crystal; space group; method; remark; result
rhombohedral BaAs2Te4; R-3m, rhombohedral; rVV10; -; "unit cell volume (hexagonal axes) 697.6 Å³; number of atoms in the cell 21"
orthorhombic NbAs (niobium arsenide); Pmmn, orthorhombic; r2SCAN meta-GGA; -; "volume of the conventional unit cell 348.8 Å³; number of atoms in the cell 20"
inverse perovskite Ba3PbO; -; r2SCAN meta-GGA; -; "conventional cell volume (Z = 1) 167.3 Å³; volume per atom 33.46 Å³"
rhombohedral KNCO; R3m, rhombohedral; HSE06 hybrid DFT; -; "unit cell volume (hexagonal axes, Z = 3) 244.8 Å³; volume per atom 20.40 Å³"
NiFe; R-3m; PET-OMat-S (machine-learned potential); -; unit cell volume (hexagonal axes, Z = 6) 135.0 Å³
rhombohedral yttrium indium nitride (YInN2); R-3m, rhombohedral; r2SCAN+rVV10; -; "volume of the conventional unit cell (hexagonal axes) 161.8 Å³; number of formula units Z 3"
trigonal Sc2BN3; P3m1, trigonal; PET-OMAD-S (machine-learned potential); -; unit cell volume (Z = 2) 139.0 Å³
orthorhombic ordered In0.25Al0.75P0.5Sb0.25As0.25; Amm2, orthorhombic; GFN1-xTB (tight binding); -; cell volume V (16 atoms) 367.6 Å³
RuRhCo2Al4; I4/mmm; HSE06 hybrid DFT; -; "cell volume V 194.5 Å³; number of atoms in the cell 16; volume per atom 12.16 Å³"
triclinic SeS (selenium monosulfide); P1, triclinic; r2SCAN+D3(BJ); doubtful: it relaxed to a cell whose proportions differ from the given one's by over 8%; unit cell volume (Z = 3) 155.9 Å³
wurtz-stannite Cu2MgSiS4; -; r2SCAN meta-GGA; -; "unit cell volume 297.4 Å³; number of formula units Z 2; volume per atom 18.59 Å³"
tetragonal scandium zinc germanide (Sc2ZnGe2); P4/mbm, tetragonal; r2SCAN meta-GGA; -; cell volume (Z = 2) 181.0 Å³